We ran DFT (LDA) on PdAuZn (I4mm) and found that its wavenumber of the lowest-lying optical phonon at the Brillouin zone centre (negative if imaginary) is 110.7 cm⁻¹. When TiCoPtZn (I-4m2) is calculated with DFT (LDA), the net spin moment is 0.0 μ_B/atom. When Cu2AlCrO4 (P-3m1) is calculated with r2SCAN+U, the number of 2p electrons per oxygen atom in filled states is 5.1 and the occupied O 2p band center relative to the valence band maximum is -5.06 eV. We ran DFT-r2SCAN on CaCu2F6 (I4/mmm) and found that its E_hull is 82 meV atom⁻¹, its cohesive energy of the solid is 4.25 eV/atom and its density is 4.24 g/cm³.